When PdCrF6 (space group R-3) is calculated with r2SCAN + SOC, the magnetocrystalline anisotropy coefficient is 0.27 MJ/m³ and the magneto-crystalline anisotropy energy E_MCA is 0.082 meV per magnetic atom. When Ca2NiH6 (space group Fm-3m) is calculated with r2SCAN, the total magnetic moment per atom is 0.00 μB per atom. When MgV3O4 (space group P-4m2) is calculated with r2SCAN, the calculated density is 5.13 g/cc, the energy above the convex hull of competing phases is 53 meV/atom and the energy of cohesion is 5.77 eV/atom. When BaLaZn2Si2 (space group P-3m1) is calculated with PBEsol, the lowest zone-center optical phonon frequency (negative if imaginary) is 72.69 cm-1, the ρ_ph(300 K) in the ab plane is 59.59 μΩ cm, the phonon-limited electrical resistivity ρ_c at 300 K is 205.9 μΩ cm, the λ_e-ph is 0.482 and the electronic mean free path ℓ at 300 K is 3.009 nm. We ran r2SCAN on Ti6PtSb (space group Pm-3) and found that its atomic volume is 16.7 Å^3/atom. When AgCu2F6 (space group C2/m) (at 300 K) is calculated with r2SCAN, the frequency below which phonons contribute 50% of κ_L is 53 cm-1 and the frequency below which phonons contribute 90% of κ_L is 173 cm-1. When CaSc2Zr3N6 (space group C2/m) is calculated with r2SCAN, the bulk elastic modulus is 214 GPa. We ran r2SCAN+rVV10 on C8H14CuN4O6 (space group P2_1) and found that its atomic volume is 8.3 Å^3/atom. We ran r2SCAN on ScIr2Al (space group P4/mmm) and found that its unscreened Drude plasma energy is 3.62 eV, its minimum unscreened plasma energy over polarizations is 1.87 eV, its lowest plasmon energy is 18.23 eV, its total solar absorptance of an opaque surface is 45 %, its fraction of daylight transmitted by a 10-nm-thick film is 20 % and its hyperbolic bandwidth is 0.15 eV. When Sc8As3PSe4 (space group R-3m) is calculated with r2SCAN, the maximum ρλ over the transport axes is 21.7 ×10⁻¹⁶ Ω m². When a random substitutional alloy of Ge0.381Ti0.619O2 (space group P4_2/mnm) is calculated with HSE06, the theoretical E_g is 3.26 eV. We ran r2SCAN on LiCo5Al6 (space group Cmmm) and found that its atomic volume is 11.7 Å^3/atom.